Calculated properties

ordered Zn<sub>0.4</sub>Cd<sub>0.6</sub>Se<sub>0.1</sub>S<sub>0.1</sub>Te<sub>0.8</sub> in P1, biaxial ε<sub>∥</sub> = -1%, (001) plane; r2SCAN; longest S–neighbour distance in the first coordination sphere 2.590 Å; ε<sub>zz</sub> (z normal to the (001) plane) 1.076 %
Pt<sub>2</sub>RbS<sub>3</sub> in R-3m, 600 K; r2SCAN; phonon frequency below which 50% of the heat is carried for a grain size of 100 nm 69 cm-1; phonon frequency below which 90% of the heat is carried for a grain size of 100 nm 172 cm-1
ordered ZnTe<sub>0.8</sub>Se<sub>0.2</sub> in P3m1, point defect In<sub>Zn</sub>; the study of a defect (r2SCAN+rVV10, along one configuration coordinate); full width at half-maximum (FWHM) of the defect-related PL band at 300 K 0.32 eV; total Huang-Rhys (HR) factor of the defect centre 16.2
NiO<sub>2</sub>F in C222<sub>1</sub>; SCAN+rVV10; mean density of states in a window of roughly ±0.2 eV centred on E<sub>F</sub> 0.523 states/eV per atom
ZrK<sub>2</sub>RbF<sub>7</sub> in Cm; r2SCAN; electron density-of-states effective mass 0.77 m₀; effective density of states in the conduction band at 300 K 1.7e+19 cm^-3; ΔE to next CB 0.12 eV; effective mass of holes 30 m₀; hole DOS effective mass 21 m₀; VB effective density of states at 300 K 2.5e+21 cm^-3
C<sub>10</sub>H<sub>8</sub>Cl<sub>2</sub>CuN<sub>2</sub> in C2/c; r2SCAN+rVV10; computed VBM–CBM gap 1.5 eV
CsBaNbO4 in P21/m; r2SCAN+rVV10; distance to the convex hull 109 meV/atom; E<sub>coh</sub> 5.85 eV atom⁻¹; density 4.40 g/cc
PdMgO<sub>3</sub> in R3c, (0001) facet; r2SCAN+rVV10 (remark: may be polar); surface formation energy 2.3 J m⁻²